First-principles data

With r²SCAN, we obtain for YBa₂F₇ (No. 15) (remark: has imaginary modes) a largest imaginary phonon frequency of -17 cm-1, a maximum phonon frequency of 438 cm-1 and a zone-center wavenumber νLO of the highest longitudinal mode of 438 cm-1.